We ran r²SCAN+rVV10 on As1 Au1 Se4 Tl2 in C2, No. 5 and found that its E_above_hull is 67 meV/atom, its cohesive energy is 3.00 eV atom⁻¹, its ρ is 7.26 g cm⁻³ and its formation energy per atom including spin-orbit coupling is -0.158 eV atom⁻¹. We ran r²SCAN+rVV10 on the sodium strontium plutonium bromide Na2SrPuBr8 in P2/m, No. 10 and found that its E_above_hull is 51 meV/atom, its cohesive energy is 3.46 eV atom⁻¹, its ρ is 4.23 g cm⁻³ and its formation energy per atom including spin-orbit coupling is -1.819 eV atom⁻¹.